Calculated properties

1. Pd15PtBi4 (P4/mmm): r2SCAN energy above hull 15 meV/atom, cohesive energy 4.01 eV/atom, states at Fermi level 0.37 per eV per atom, unenhanced Sommerfeld coefficient 17.6 mJ/(mol K²), density 13 g/cm³, formation energy with spin-orbit coupling -0.146 eV/atom
2. Fe3PdN (Pm-3m): r2SCAN energy above hull 0.0 meV/atom, cohesive energy 4.73 eV/atom, states at Fermi level 0.66 per eV per atom, unenhanced Sommerfeld coefficient 7.75 mJ/(mol K²), density 8.41 g/cm³
3. Ti2C (P-3m1): r2SCAN energy above hull 53 meV/atom, cohesive energy 6.36 eV/atom, states at Fermi level 0.58 per eV per atom, unenhanced Sommerfeld coefficient 4.11 mJ/(mol K²), density 4.49 g/cm³
4. La8FeRh2 (C2/m): r2SCAN energy above hull 142 meV/atom, cohesive energy 4.48 eV/atom, states at Fermi level 0.92 per eV per atom, unenhanced Sommerfeld coefficient 23.8 mJ/(mol K²), density 6.32 g/cm³
5. Ba3InGa4 (C2/m): r2SCAN energy above hull 103 meV/atom, cohesive energy 2.96 eV/atom, states at Fermi level 0.52 per eV per atom, unenhanced Sommerfeld coefficient 9.84 mJ/(mol K²), density 5.35 g/cm³
6. SrCu2AgSb2 (P-3m1): r2SCAN energy above hull 87 meV/atom, cohesive energy 3.28 eV/atom, states at Fermi level 0.48 per eV per atom, unenhanced Sommerfeld coefficient 6.78 mJ/(mol K²), density 7.07 g/cm³, formation energy with spin-orbit coupling -0.353 eV/atom
7. BaMg2Ag (R3m): r2SCAN energy above hull 66 meV/atom, cohesive energy 2.21 eV/atom, states at Fermi level 0.58 per eV per atom, unenhanced Sommerfeld coefficient 5.48 mJ/(mol K²), density 3.87 g/cm³
8. Rh2Pd3Pt2 (P-1): r2SCAN energy above hull 40 meV/atom, cohesive energy 4.92 eV/atom, states at Fermi level 1.13 per eV per atom, unenhanced Sommerfeld coefficient 18.69 mJ/(mol K²), density 14.66 g/cm³, formation energy with spin-orbit coupling 0.010 eV/atom
9. La2Rh3ZnSn4 (P-4m2): r2SCAN energy above hull 45 meV/atom, cohesive energy 4.60 eV/atom, states at Fermi level 0.58 per eV per atom, unenhanced Sommerfeld coefficient 13.7 mJ/(mol K²), density 8.43 g/cm³, formation energy with spin-orbit coupling -0.729 eV/atom
10. HfPt2Ga2 (Pmmn): r2SCAN energy above hull 90 meV/atom, cohesive energy 5.52 eV/atom, states at Fermi level 0.42 per eV per atom, unenhanced Sommerfeld coefficient 4.90 mJ/(mol K²), density 13.17 g/cm³, formation energy with spin-orbit coupling -0.829 eV/atom
11. TaNi12In3 (P4/mmm): r2SCAN energy above hull 35 meV/atom, cohesive energy 4.58 eV/atom, states at Fermi level 0.54 per eV per atom, unenhanced Sommerfeld coefficient 20.5 mJ/(mol K²), density 10.25 g/cm³, formation energy with spin-orbit coupling -0.143 eV/atom
12. Sr2Cu3 (Cmcm): r2SCAN energy above hull 41 meV/atom, cohesive energy 3.08 eV/atom, states at Fermi level 0.47 per eV per atom, unenhanced Sommerfeld coefficient 5.55 mJ/(mol K²), density 4.92 g/cm³
13. MgNiGe (Pnma): r2SCAN energy above hull 0.0 meV/atom, cohesive energy 3.78 eV/atom, states at Fermi level 0.39 per eV per atom, unenhanced Sommerfeld coefficient 2.76 mJ/(mol K²), density 5.76 g/cm³
14. CoGa3 (P42/mnm): r2SCAN energy above hull 0.0 meV/atom, cohesive energy 3.50 eV/atom, states at Fermi level 0.20 per eV per atom, unenhanced Sommerfeld coefficient 1.88 mJ/(mol K²), density 7.28 g/cm³; vs experiment: Sommerfeld coefficient 2.5 mJ/(mol K²) (tetragonal)
15. K3LiMn2Cl9 (P-3m1): r2SCAN+U energy above hull 18 meV/atom, states at Fermi level 0.14 per eV per atom, unenhanced Sommerfeld coefficient 4.8 mJ/(mol K²), density 2.53 g/cm³
16. Sr3CuFe2O8 (Pmm2): r2SCAN+U energy above hull 22 meV/atom, states at Fermi level 0.10 per eV per atom, unenhanced Sommerfeld coefficient 3.4 mJ/(mol K²), density 5.53 g/cm³
17. WAl14 (P42/mnm): r2SCAN energy above hull 103 meV/atom, cohesive energy 3.85 eV/atom, states at Fermi level 0.42 per eV per atom, unenhanced Sommerfeld coefficient 15.0 mJ/(mol K²), density 3.89 g/cm³, formation energy with spin-orbit coupling 0.035 eV/atom
18. VMn2Co (Fm-3m): r2SCAN energy above hull 30 meV/atom, cohesive energy 4.16 eV/atom, states at Fermi level 0.71 per eV per atom, unenhanced Sommerfeld coefficient 6.72 mJ/(mol K²), density 7.31 g/cm³
19. Y4CuAt5 (C2/m): r2SCAN+rVV10 energy above hull 0.0 meV/atom, states at Fermi level 0.32 per eV per atom, unenhanced Sommerfeld coefficient 7.6 mJ/(mol K²), density 6.95 g/cm³, formation energy with spin-orbit coupling -0.865 eV/atom
20. ScCr2Al4 (I4/mmm): r2SCAN energy above hull 65 meV/atom, cohesive energy 3.92 eV/atom, states at Fermi level 0.41 per eV per atom, unenhanced Sommerfeld coefficient 6.86 mJ/(mol K²), density 3.80 g/cm³
21. Hf2Be2Tl (Cmmm): r2SCAN energy above hull 0.0 meV/atom, cohesive energy 4.69 eV/atom, states at Fermi level 0.42 per eV per atom, unenhanced Sommerfeld coefficient 4.90 mJ/(mol K²), density 11.7 g/cm³, formation energy with spin-orbit coupling -0.231 eV/atom
22. ZrAuZn (Immm): r2SCAN energy above hull 19 meV/atom, cohesive energy 4.04 eV/atom, states at Fermi level 0.46 per eV per atom, unenhanced Sommerfeld coefficient 3.27 mJ/(mol K²), density 11.17 g/cm³, formation energy with spin-orbit coupling -0.544 eV/atom
23. Ba3N2 (P-3m1): r2SCAN+rVV10 energy above hull 84 meV/atom, cohesive energy 3.85 eV/atom, states at Fermi level 0.53 per eV per atom, unenhanced Sommerfeld coefficient 6.25 mJ/(mol K²), density 5.05 g/cm³; vs experiment: Ba3N2 (phase not stated): density 4.78 g/cm³ (298 K)
24. Hf3Rh2Au3 (P-62m): r2SCAN energy above hull 34 meV/atom, cohesive energy 5.77 eV/atom, states at Fermi level 0.52 per eV per atom, unenhanced Sommerfeld coefficient 9.84 mJ/(mol K²), density 15.32 g/cm³, formation energy with spin-orbit coupling -0.757 eV/atom